DFT results

## bismuth tantalate (#30), free holes
r2SCAN + spin-orbit coupling results
Seebeck coefficient at 900 K (doping 1e+18 per cm³): 817 μV/K
Seebeck coefficient at 900 K (doping 1e+19 per cm³): 619 μV/K
Seebeck coefficient at 900 K (doping 1e+20 per cm³): 421 μV/K
Seebeck coefficient at 900 K (doping 1e+21 per cm³): 226 μV/K